| Formula | Space group | Theory | Result |
|---|---|---|---|
| Fe2 Sn2 Sr1 | Pmmn | r2SCAN | conventional cell volume (10 atoms) 230.5 Å³; volume per atom 23.05 Å³ |
| Li32 O64 Ta31 Ti1 | P-6m2 | r2SCAN | unit cell volume 1212 Å³; number of formula units Z 1 |
| Bi1 Mo2 Sn1 V5 W15 | I4mm | r2SCAN | volume of the conventional unit cell 780.5 Å³; number of atoms in the cell 48; volume per atom 16.26 Å³ |
| As1 Sb2 Se1 | Cm | r2SCAN+rVV10 | conventional cell volume 208.4 Å³; number of formula units Z 2 |
| Al1 Cr1 Mn1 | P4/nmm | r2SCAN | unit cell volume 70.97 Å³; number of atoms in the cell 6 |
| Ag7 Pd1 | Fm-3m | GFN1-xTB (tight binding) | cell volume 592.1 Å³; number of formula units Z 4 |
| Ge2 O8 Si1 Zr1 | Cmmm | MACE-MPA-0 (machine-learned potential) | cell volume V 242.2 Å³; number of formula units Z 2; volume per atom 10.09 Å³ |
| Bi1 Ca1 K1 | P4/nmm | PBEsol | unit cell volume 238.4 Å³; number of atoms in the cell 6 |
| Ca1 S1 Se1 Zn1 | P3m1 | PET-MAD-S 1.6+D3(BJ) (machine-learned potential) | unit cell volume (Z = 2) 209.5 Å³; volume per atom 26.19 Å³ |
| InC3O6H3 | R3m | r2SCAN | unit cell volume (hexagonal axes, 39 atoms) 347.2 Å³ |
| Ge1 O5 Pb1 Sr1 | C2/c | r2SCAN | cell volume 460.2 Å³; number of formula units Z 4 |
| HfAg5 | P4/mmm | PBEsol | unit-cell volume 104.0 Å³; number of formula units Z 1; volume per atom 17.34 Å³ |
| Rb2Na3InO4 | Pnnm | HSE06+D3 | volume of the conventional unit cell 663.6 Å³; number of atoms in the cell 40; volume per atom 16.59 Å³ |
| Cs2 Sb1 | Pnma | r2SCAN-L | unit cell volume 1187 Å³; number of formula units Z 8; volume per atom 49.47 Å³ |
| B5 Ir24 Y8 | Pm-3m | r2SCAN | unit-cell volume (37 atoms) 562.4 Å³ |
| F5 Fr2 O1 Ta1 | Cm | r2SCAN+rVV10 | cell volume V (18 atoms) 353.7 Å³ |